Within DFT (r2SCAN), LiErS2 (R-3m) is found to have a specific isochoric heat capacity cv at T = 298 K of 0.386 J g⁻¹ K⁻¹.
Within DFT (r2SCAN), terbium phosphate (I4_1/amd, no. 141) is found to have a specific isochoric heat capacity cv at T = 298 K of 0.390 J g⁻¹ K⁻¹.
Within DFT (r2SCAN), Nd2SiO5 (P21/c) is found to have a specific isochoric heat capacity cv at T = 298 K of 0.370 J g⁻¹ K⁻¹.
BaGeV2O8 (P-3, no. 147) was studied in DFT (r2SCAN), where its specific isochoric heat capacity cv at T = 298 K equals 0.494 J g⁻¹ K⁻¹.
Within DFT (r2SCAN), BiVO4 (Pbcn) is found to have a specific isochoric heat capacity cv at T = 298 K of 0.354 J g⁻¹ K⁻¹.
Ag3PtF7 (Cm, no. 8) was studied in DFT (r2SCAN), where its specific isochoric heat capacity cv at T = 298 K equals 0.368 J g⁻¹ K⁻¹.